Ba2RuPo6 (Fm-3m) by r2SCAN+rVV10 -> volume of the unit cell (Z = 4) 1214 Å³, volume per atom 33.71 Å³
TiCo2Ge (Fm-3m) by DFT (PBEsol) -> volume of the unit cell 191.6 Å³, number of formula units Z 4
Er3Ni4Sn4 (I-43m) by DFT (PBE) -> volume of the unit cell (Z = 2) 448.6 Å³, volume per atom 20.39 Å³
Ag3SeF8 (C222) by r2SCAN meta-GGA -> volume of the unit cell 421.4 Å³, number of atoms in the cell 24
Rb4Ce3ScS8 (R-3m) by r2SCAN+rVV10 -> volume of the unit cell (hexagonal axes) 1356 Å³, number of atoms in the cell 48, volume per atom 28.24 Å³
Ru3Ir (Pmm2) by DFT (PBEsol) -> volume of the unit cell (4 atoms) 53.96 Å³, volume per atom 13.49 Å³
NaLiCs2S2 (C2/m) by DFT (PBEsol) -> volume of the unit cell 387.2 Å³, number of atoms in the cell 12, volume per atom 32.26 Å³
Sc3Al (I4/mmm) by AM05 -> volume of the unit cell 168.6 Å³, number of formula units Z 2
D03 Fe3Ga by HSE12 (remark: doubtful) -> volume of the unit cell (Z = 4) 217.7 Å³
MgLa2FeSeS5 (P1) by DFT (PBEsol) -> volume of the unit cell 201.6 Å³, number of atoms in the cell 10
Mg2YTaO6 (R3) by HSE06 hybrid DFT -> volume of the unit cell (hexagonal axes) 347.7 Å³, number of formula units Z 3
Rh2CoIn (I4/mmm) by SevenNet-l3i5 (machine-learned potential) (remark: doubtful: it relaxed to a cell whose proportions differ from the given one's by over 8%) -> volume of the unit cell 119.7 Å³, number of atoms in the cell 8
RuIrPtNiAl4 (Pmmm) by PET-OMat-S (machine-learned potential) -> volume of the unit cell (8 atoms) 107.5 Å³, volume per atom 13.44 Å³
MnSeS (C2/m) by r2SCAN+rVV10 -> volume of the unit cell 242.9 Å³, number of formula units Z 4
NaAuSb2 (Pna21) by HSE06 hybrid DFT -> volume of the unit cell (16 atoms) 429.9 Å³
BaPtZn (P4/nmm) by r2SCAN meta-GGA -> volume of the unit cell 151.3 Å³, number of formula units Z 2, volume per atom 25.21 Å³
ordered Mg1.5Zn4.5Ga (Immm) by r2SCAN meta-GGA -> volume of the unit cell 456.7 Å³, number of atoms in the cell 28, volume per atom 16.31 Å³
AsNO (I212121) by DFT-LDA -> volume of the unit cell (Z = 4) 173.9 Å³
KRh2P2 (I4/mmm) by r2SCAN meta-GGA -> volume of the unit cell (Z = 2) 200.3 Å³
Sr2ErNpN4 (P2/m) by r2SCAN meta-GGA -> volume of the unit cell 128.2 Å³, number of formula units Z 1
SnGeSSe (Pmc21) by rev-vdW-DF2 -> volume of the unit cell (8 atoms) 193.3 Å³, volume per atom 24.16 Å³
La2ScAlO6 (R-3) by MACE-MPA-0 (machine-learned potential) -> volume of the unit cell (hexagonal axes) 367.4 Å³, number of formula units Z 3, volume per atom 12.25 Å³
HfZrTi2O8 (P2) by DFT (PBEsol) -> volume of the unit cell (12 atoms) 134.3 Å³
ordered CdS0.2Se0.8 (R3m) by SevenNet-l3i5 (machine-learned potential) -> volume of the unit cell (hexagonal axes, 30 atoms) 874.7 Å³